DFT results

compound	symmetry	system	method	change of the net moment by a vacancy [μB]
Hf$_{5}$Ce$_{2}$N$_{9}$	C2/m	neutral N vacancy	DFT-r2SCAN	1.22
ZrHf$_{2}$O	Cc	neutral O vacancy	DFT-r2SCAN	0.00